{"compound": "zinc selenate", "space_group": "Pmn21, no. 31", "method": "r2SCAN meta-GGA", "E above hull [meV per atom]": 39, "cohesive energy per atom [eV atom⁻¹]": 3.56, "crystal density [g/cm3]": 4.93}
{"compound": "PbGaTaO5", "space_group": "C2/c", "method": "r2SCAN meta-GGA", "E above hull [meV per atom]": 22, "cohesive energy per atom [eV atom⁻¹]": 5.84, "crystal density [g/cm3]": 8.05, "spin-orbit-corrected formation energy per atom [eV atom⁻¹]": -2.322}
{"compound": "CsPbHgBr5", "space_group": "C2/c, no. 15", "method": "r2SCAN+rVV10", "E above hull [meV per atom]": 62, "cohesive energy per atom [eV atom⁻¹]": 2.59, "crystal density [g/cm3]": 5.02, "spin-orbit-corrected formation energy per atom [eV atom⁻¹]": -1.048}
{"compound": "pyrochlore Sn2Ta2O7", "observed": "density 8.33 g/cm³ (sukulaite, synthetic)", "method": "r2SCAN meta-GGA", "E above hull [meV per atom]": 137, "cohesive energy per atom [eV atom⁻¹]": 6.21, "crystal density [g/cm3]": 7.87, "spin-orbit-corrected formation energy per atom [eV atom⁻¹]": -2.353}
{"compound": "RbSbSe2", "space_group": "P-1, no. 2", "method": "r2SCAN+rVV10", "E above hull [meV per atom]": 0.0, "cohesive energy per atom [eV atom⁻¹]": 3.08, "crystal density [g/cm3]": 4.67, "spin-orbit-corrected formation energy per atom [eV atom⁻¹]": -0.815}
{"compound": "Ba3Ti3O8", "space_group": "P-1", "method": "r2SCAN+U", "E above hull [meV per atom]": 23, "crystal density [g/cm3]": 5.72}
{"compound": "Na2CuGaF7", "space_group": "C2/c", "method": "r2SCAN+U", "E above hull [meV per atom]": 6, "crystal density [g/cm3]": 3.85}
{"compound": "BaYBO4", "space_group": "P21/m, no. 11", "method": "r2SCAN meta-GGA", "E above hull [meV per atom]": 66, "cohesive energy per atom [eV atom⁻¹]": 6.66, "crystal density [g/cm3]": 5.56}
{"compound": "Ag2Ta4O11", "space_group": "R-3c, no. 167", "method": "r2SCAN meta-GGA", "E above hull [meV per atom]": 0.0, "cohesive energy per atom [eV atom⁻¹]": 6.65, "crystal density [g/cm3]": 9.00, "spin-orbit-corrected formation energy per atom [eV atom⁻¹]": -2.593}
{"compound": "KCuSbCl6", "space_group": "P1, no. 1", "method": "r2SCAN+rVV10", "E above hull [meV per atom]": 51, "cohesive energy per atom [eV atom⁻¹]": 2.98, "crystal density [g/cm3]": 3.03, "spin-orbit-corrected formation energy per atom [eV atom⁻¹]": -1.229}
{"compound": "V4O9", "space_group": "C2/m, no. 12", "observed": "V4O9 (orthorhombic, Pnma): density 3.77 g/cm³ (X-ray density)", "method": "r2SCAN+U", "E above hull [meV per atom]": 1, "crystal density [g/cm3]": 3.29}
{"compound": "CuC10N2H6I4Br2", "space_group": "P-1", "method": "r2SCAN+rVV10", "E above hull [meV per atom]": 308, "cohesive energy per atom [eV atom⁻¹]": 4.48, "crystal density [g/cm3]": 3.36, "spin-orbit-corrected formation energy per atom [eV atom⁻¹]": 0.067}